Computed values

- Cu$_2$KSe$_4$V in Ama2: HSE06 computed minimum direct band gap 1.79 eV, computed E$_g$^SOC 1.75 eV
- AgAl3Bi2Se2 in P-4m2: PET-OMat-S (machine-learned potential) formation enthalpy -0.19 eV atom⁻¹
- Cr$_2$Se$_4$V in C2/m: r2SCAN V quadrupolar coupling constant C$_Q$ (absolute value) 1.53 MHz, frequency of the uppermost V NQR line 0.307 MHz
- Zr4Al in I4/m: r2SCAN Fermi-level DOS projected onto Zr 4d orbitals (per eV per Zr atom) 1.26, Fermi-level DOS projected onto Al 3p orbitals (per eV per Al atom) 0.37